| crystal | symmetry | theory | result |
|---|---|---|---|
| ZnInAlSe4 | No. 82 | r²SCAN+rVV10 | cell volume V (14 atoms) 352.2 Å³; volume per atom 25.16 Å³ |
| IrIn | Pm-3m | DFT (LDA) | cell volume V 32.59 Å³; number of formula units Z 1; volume per atom 16.29 Å³ |
| Sb10S3 | No. 166 | vdW-DF-C09 | cell volume V (hexagonal axes, Z = 3) 1089 Å³; volume per atom 27.93 Å³ |
| Mg4Ni5Ga6 | No. 160 | DFT-PBE | cell volume V (hexagonal axes, Z = 3) 743.9 Å³ |
| TiMnFeAl | No. 216 | DFT-r2SCAN | cell volume V (16 atoms) 220.0 Å³; volume per atom 13.75 Å³ |
| Zr3Ta3In2 | I4mm | DFT-r2SCAN | cell volume V 329.7 Å³; number of formula units Z 2; volume per atom 20.60 Å³ |
| BeHgGe2As4 | I-4 | DFT-r2SCAN | cell volume V (Z = 2) 359.0 Å³; volume per atom 22.44 Å³ |
| La2YAl | No. 99 | DFT-r2SCAN | cell volume V (Z = 1) 125.3 Å³ |
| Pt4CuAgGa2 | No. 65 | DFT-r2SCAN | cell volume V 235.0 Å³; number of formula units Z 2; volume per atom 14.69 Å³ |
| Sc7Sn2Te2 | No. 44 | DFT-PBEsol | cell volume V 513.9 Å³; number of atoms in the cell 22 |
| Pb2ZrTaO6 | No. 225 | SevenNet-l3i5 (machine-learned potential) | cell volume V (Z = 4) 572.5 Å³; volume per atom 14.31 Å³ |
| half-Heusler LiGaSn | - | DFT-r2SCAN | cell volume V (12 atoms) 260.5 Å³; volume per atom 21.71 Å³ |